Simulation summary

At the r²SCAN level, CaPt(CN)4 [#123] shows a density ρ of 3.24 g cm⁻³ and a crystal binding energy relative to isolated atoms of 5.97 eV/atom.
At the r²SCAN level, the Li-In compound LiIn2 [#216] shows a density ρ of 5.23 g cm⁻³, a decomposition energy (negative if stable) of 52 meV per atom, a crystal binding energy relative to isolated atoms of 2.34 eV/atom and a total density of states (TDOS) at EF of 0.39 per eV per atom.